{"compound": "hexagonal WAl", "space_group": "No. 187", "method": "PET-OMAD-S (machine-learned potential)", "volume of the unit cell (2 atoms) [Å³]": 30.49, "volume per atom [Å³]": 15.25}
{"compound": "trigonal Pd2PTe3", "space_group": "No. 164", "method": "GGA-PBEsol", "volume of the unit cell (Z = 2) [Å³]": 264.9, "volume per atom [Å³]": 22.07}
{"compound": "orthorhombic SrGaS3", "space_group": "No. 65", "method": "r2SCAN meta-GGA", "volume of the unit cell (Z = 4) [Å³]": 452.6}
{"compound": "cubic NaCu4FeO8", "space_group": "No. 216", "method": "r2SCAN meta-GGA", "volume of the unit cell [Å³]": 585.2, "number of atoms in the cell": 56}
{"compound": "RbInS2", "space_group": "C2/c", "method": "revPBE+D3", "volume of the unit cell (64 atoms) [Å³]": 1906}
{"compound": "monoclinic Hf2TiTaS2Te5Se", "space_group": "No. 6", "method": "r2SCAN+D3(BJ)", "volume of the unit cell [Å³]": 319.3, "number of formula units Z": 1}
{"compound": "tetragonal LiY2Cu2", "space_group": "No. 127", "method": "GGA-PBEsol", "volume of the unit cell (10 atoms) [Å³]": 205.6}
{"compound": "trigonal CoPtPd2Si5", "space_group": "No. 156", "method": "PET-OMat-S (machine-learned potential)", "volume of the unit cell [Å³]": 139.7, "number of formula units Z": 1}
{"compound": "Y2Rh3Ge", "space_group": "R-3m", "method": "r2SCAN meta-GGA", "volume of the unit cell (hexagonal axes) [Å³]": 317.7, "number of formula units Z": 3}
{"compound": "Sr2HfO4", "space_group": "Pbam", "method": "r2SCAN meta-GGA", "volume of the unit cell (14 atoms) [Å³]": 207.8}
{"compound": "ZrNbSi2As2", "space_group": "P4mm", "method": "HSE06 hybrid DFT", "volume of the unit cell [Å³]": 101.1, "number of formula units Z": 1}
{"compound": "CdP2", "space_group": "Pna21", "method": "r2SCAN+rVV10", "volume of the unit cell (12 atoms) [Å³]": 277.1}
{"compound": "In2SbAs", "space_group": "I-42d", "method": "r2SCAN+rVV10", "volume of the unit cell [Å³]": 499.8, "number of atoms in the cell": 16, "volume per atom [Å³]": 31.24}
{"compound": "MgBeHg4S6", "space_group": "Cm", "method": "PET-MAD-S 1.6 (machine-learned potential)", "volume of the unit cell (Z = 2) [Å³]": 553.7}
{"compound": "Ta8Pt", "space_group": "I4/mmm", "method": "SevenNet-0 (machine-learned potential)", "volume of the unit cell (Z = 2) [Å³]": 321.7, "volume per atom [Å³]": 17.87}
{"compound": "NbAu2Ga", "space_group": "Cmmm", "method": "r2SCAN+SOC", "volume of the unit cell (8 atoms) [Å³]": 135.9}